Simulation summary

hexagonal dysprosium sesquioxide
functional: DFT (r2SCAN)
remark: 4f levels left out
phonon-induced slope of E_g(T) at 300 K without thermal expansion: -0.55 meV/K
fixed-lattice el-ph contribution to ΔE_g(ZPR): -409 meV
fixed-lattice el-ph ΔE_g(300 K) including ZPR: -487 meV

AuLaS3Sr (Cmcm, #63)
functional: DFT (r2SCAN)
convex hull distance ΔE_hull: 77 meV per atom
cohesive energy of the solid: 4.83 eV per atom
ρ: 5.82 g/cm3
formation energy per atom including spin-orbit coupling: -1.825 eV per atom

α-elemental tin (Fd-3m, #227), -1% (110) biaxial strain
functional: DFT (r2SCAN)
average DOS within approximately ±0.2 eV of the Fermi level: 0.029 states/eV per atom
energy difference ΔE with respect to the unstrained lattice: 2.004 meV per atom
half-trace of the in-plane stress tensor (compression negative): -0.916 GPa

AlMg3Pt2 (Fd-3m, #227)
functional: DFT (r2SCAN)
Mg RMS displacement per axis at 298 K: 0.091 Å
Pt RMS displacement per axis at 298 K: 0.075 Å
Al RMS displacement per axis at 298 K: 0.080 Å

Au2CsF7 (C2/c, #15), n-type carriers
functional: HSE06 with spin–orbit coupling
thermopower S with 1e+18 carriers/cm³ at 900 K: -788 uV/K
thermopower S with 1e+19 carriers/cm³ at 900 K: -589 uV/K
thermopower S with 1e+20 carriers/cm³ at 900 K: -390 uV/K
thermopower S with 1e+21 carriers/cm³ at 900 K: -187 uV/K

Cr2Ge4Sc2V (Pnma, #62)
functional: DFT (r2SCAN)
magnetic moment: 0.00 Bohr magnetons per atom

Rb2KMoF6 (Fm-3m)
functional: r²SCAN+U
bulk modulus K: 39 GPa

Zr3Mn (P4/mmm)
functional: DFT (r2SCAN)
reflectance (λ = 450 nm): 54 %
reflectance (λ = 550 nm): 53 %
reflectance (λ = 633 nm): 61 %
reflectance (λ = 650 nm): 62 %

Ba4HfMn3O12 (R-3m, #166), at T = 300 K
functional: r²SCAN+U
cubic anharmonic force as a percentage of the harmonic force at classical thermal displacements: 14
four-phonon percentage of the total scattering rate of heat-carrying phonons: 7
Wigner coherence term as a percentage of total κ_L: 6

Ca5N2S2 (C2/m, #12)
functional: DFT (r2SCAN)
nearest-neighbour Ca–N distance: 2.34 Å
nearest-neighbour Ca–S distance: 2.78 Å

Co2NbSn (Fm-3m), (100) surface, ending in half a plane of Co over NbSn
functional: DFT (r2SCAN)
WF: 4.28 eV

HfLi2Rb2S4 (C2/m, #12)
functional: DFT (r2SCAN)
nearest-neighbour Li–S distance: 2.35 Å
nearest-neighbour Hf–S distance: 2.56 Å
nearest-neighbour Rb–S distance: 3.37 Å